DFT results

Formula & Space group & Theory & Result \\
\hline
CaBiS$_2$Br & C2/m & WC & conventional cell volume 531.2 Å³; number of atoms in the cell 20; volume per atom 26.56 Å³ \\
Ta$_4$VW$_5$ & P4/mmm & r²SCAN & unit-cell volume (10 atoms) 163.3 Å³; volume per atom 16.33 Å³ \\
BiInBr$_6$ & R-3 & r²SCAN+rVV10 & volume of the unit cell (hexagonal axes) 744.5 Å³; number of atoms in the cell 24 \\
Ga$_2$ZnSnN$_4$ & Pm & r²SCAN & unit cell volume 99.79 Å³; number of atoms in the cell 8 \\
CoPt$_2$NiSi$_4$ & Pm & PET-OMat-S (machine-learned potential) & cell volume V 109.2 Å³; number of atoms in the cell 8; volume per atom 13.65 Å³ \\
Ga$_2$Al$_2$N$_3$As & Cmm2 & MACE-MPA-0 (machine-learned potential) & unit cell volume 217.3 Å³; number of atoms in the cell 16 \\
SrZrO3 & R3m & GGA-PBE & unit cell volume (hexagonal axes, Z = 3) 217.6 Å³ \\
TiCoCuIn & F-43m & AM05 & unit cell volume (16 atoms) 224.4 Å³; volume per atom 14.03 Å³ \\
ZrTaPt & P4/nmm & r²SCAN & cell volume V (6 atoms) 114.2 Å³ \\
ZrMo$_3$N$_2$ & Amm2 & HSE06 & unit-cell volume 154.8 Å³; number of formula units Z 2 \\
3R-NbSe$_2$ & - & vdW-DF3-opt2 & cell volume (hexagonal axes) 195.8 Å³; number of atoms in the cell 9 \\
NbCo$_3$Si$_4$ & R3 & r²SCAN & unit cell volume (hexagonal axes, 24 atoms) 292.6 Å³ \\
CuTa$_2$W$_5$ & Pm & GGA-PBEsol & cell volume 125.6 Å³; number of formula units Z 1; volume per atom 15.69 Å³ \\
NaLiLa$_2$O$_4$ & I-4m2 & r²SCAN & unit cell volume 258.9 Å³; number of formula units Z 2 \\
hcp Ti & - & r²SCAN & unit cell volume 34.68 Å³; number of atoms in the cell 2 \\
CaPd5P & P4/mmm & r²SCAN & cell volume V (7 atoms) 112.7 Å³ \\
CdSiAsP & Cc & r²SCAN+rVV10 & unit cell volume (16 atoms) 356.8 Å³ \\
HfGeTe$_4$ & Cmc2$_1$ & rev-vdW-DF2 & unit cell volume (Z = 4) 726.4 Å³ \\
AgAlSiO4 & I-4 & r²SCAN & conventional cell volume 187.5 Å³; number of atoms in the cell 14 \\
Pb$_4$SSe$_2$Te & R3m & HSE06 & unit cell volume (hexagonal axes) 716.4 Å³; number of formula units Z 3 \\
Sr2MnTeO6 & I4/m & r²SCAN+U & volume of the unit cell (20 atoms) 260.2 Å³ \\
Cd$_4$HgSe$_5$ & Cm & Stillinger-Weber (force field) & cell volume 555.4 Å³; number of formula units Z 2 \\
LaPd2 & P6/mmm & GGA-PBE & cell volume V 68.49 Å³; number of atoms in the cell 3; volume per atom 22.83 Å³ \\
MgCu$_6$In & P-6m2 & PET-OMAD-S (machine-learned potential) & cell volume 106.2 Å³; number of atoms in the cell 8; volume per atom 13.27 Å³ \\
ordered Hg$_{0.5}$Zn$_{0.5}$Se & P3m1 & LDA & cell volume V (4 atoms) 98.35 Å³ \\
GeHf$_2$O$_6$ & C222 & MACE-MPA-0 (machine-learned potential) & conventional cell volume 399.4 Å³; number of atoms in the cell 18; volume per atom 22.19 Å³ \\
Rb$_4$Sr$_2$TiAs$_4$ & Cc & r²SCAN+rVV10 & cell volume V (44 atoms) 1480 Å³ \\
Al$_2$Te$_3$ & Imm2 & GGA-PBEsol & unit cell volume 313.0 Å³; number of atoms in the cell 10; volume per atom 31.30 Å³ \\
LuPd$_4$In & F-43m & LDA & conventional cell volume 401.2 Å³; number of formula units Z 4 \\
Cs3Sn2(SO4)2Cl3 & C2/m & r²SCAN & volume of the conventional unit cell (36 atoms) 856.1 Å³ \\
Ga$_7$AlO$_{12}$ & P-1 & HSE06 & cell volume V 414.4 Å³; number of formula units Z 2 \\
ZrCoAl & Cmcm & r²SCAN & volume of the unit cell (24 atoms) 373.4 Å³ \\